Calculated properties

Calculations on PdPtS2 (No. 53) (at 600 kelvin) with r2SCAN yield a wavenumber below which vibrational modes carry 50% of the heat current of 58 1/cm and a wavenumber below which vibrational modes carry 90% of the heat current of 118 1/cm.